DFT results

Compound; Symmetry; Theory; Largest acousto-optic figure of merit for longitudinal sound [10⁻¹⁵ s³/kg]; Largest Brillouin figure n⁷p²/ρv [10⁻⁹ m² s/kg]; Change of the mean refractive index with pressure [10⁻³ per GPa]; Largest stress-optic coefficient [per TPa]
Ba10(PO4)6S; P-3; r²SCAN; 1.76; 62.4; 5.80; 2.59
Ca1 Ga2 O8 Si2; P-1, No. 2; r2SCAN+rVV10; 1.36; 59.0; 3.63; 6.61